Crystal & Symmetry & System & Theory & Remark & Result \\
\hline
tetragonal gamma-LiAlO$_{2}$ & - & - & DFT-r2SCAN & - & bulk modulus 101 GPa \\
a-Ti$_{33.33}$O$_{66.67}$ & - & aluminum-on-titanium substitution & DFT-HSE06 & this method failed its lab check; a learned potential made the glass & standard deviation over sites of the transition level above valence band (0/-1) 0.19 eV \\
Na2MgZrSeS3 & C2/m & C2/m order with 50% unlike pairs & DFT-HSE06 & - & density 3.350 g/cm³; mean distance to the nearest neighbour 2.666 Å; lattice constant a 13.18 Å; lattice constant b 7.576 Å; lattice constant c 8.005 Å; β of the conventional cell 123.4 ° \\
tetragonal ordered CaMgGe$_{0.5}$Si$_{0.5}$ & #99 & germanium-site vacancy, growth conditions giving the lowest defect formation energy & r2SCAN with HSE06 band edges & further charges may be stable & formation energy with Fermi level at valence band top (charge +2) 0.81 eV; formation energy with Fermi level at valence band top (charge +1) 1.27 eV; formation energy with Fermi level at valence band top (charge 0) 1.75 eV \\
monoclinic BaAs$_{2}$P & #12 & - & r2SCAN + spin-orbit coupling & The undoped crystal's own electrons and holes change the coefficient by 10 μV/K or more up to 10¹⁸ per cm³ at 600 K and up to 10¹⁹ at 900 K, and the second set's often at heavier doping and lower temperature too. Those values, of which some even have their sign reversed, hang on the gap, and on giving electrons and holes the same relaxation time. r2SCAN usually makes a gap too narrow. HSE06 gives these bands a gap of 0.91 eV & undoped conductivity over relaxation time (third, 300 K) 5.4e-06 ×10¹⁸ per Ω m s; undoped conductivity over relaxation time (third, 600 K) 0.0061 ×10¹⁸ per Ω m s; undoped conductivity over relaxation time (third, 900 K) 0.088 ×10¹⁸ per Ω m s \\
hexagonal NbN(10-10) deposited on BeO(11-20) & - & - & r2SCAN+rVV10 & this method failed a lab check: work of separation & work of separation 0.38 J/m² \\
LaRhSi2 & Cmcm & neutral La vacancy, La-rich & DFT-r2SCAN & - & unrelaxed formation energy 5.04 eV; change of net moment 0.0 μB \\
ZnFeIrO6 & P-31c & (10-12) surface, ending in O over 2 O, O and FeIr, from the bulk band edges & DFT-r2SCAN & - & surface ionization energy 6.79 eV \\
tetragonal TaMnPtRh & #119 & - & DFT-PBEsol & - & density 15.43 g/cm³; mean distance to the nearest neighbour 2.725 Å; lattice constant a 3.869 Å; lattice constant c 7.676 Å; mean distance from the Pt site to its 12 nearest neighbours 2.729 Å \\
orthorhombic Y$_{4}$Mg$_{3}$Ag$_{10}$ & #64 & - & DFT-r2SCAN & - & volume 20.6 Å³ per atom \\
monoclinic PdGeS$_{4}$ & #10 & at 4 GPa & rVV10 & doubtful: it relaxed to a cell whose proportions differ from the given one's by over 8% & lowest optical phonon at the zone centre (negative if imaginary) 118.8 cm⁻¹ \\
Y$_{2}$Ge$_{2}$O$_{7}$(100) deposited on LaSb$_{5}$O$_{12}$(10-11) & - & - & r2SCAN+rVV10 with HSE06 band edges & - & valence offset (film less substrate) -1.05 eV; conduction offset (film less substrate) 0.0793 eV \\